formula  space group  functional  result
cubic Mn<sub>12</sub>Fe<sub>17</sub>  I-43m, no. 217  DFT-r2SCAN  cell volume V 718.0 Å³; number of formula units Z 2
monoclinic GdO<sub>2</sub>  C2/m, no. 12  DFT-r2SCAN  unit cell volume 161.4 Å³; number of atoms in the cell 12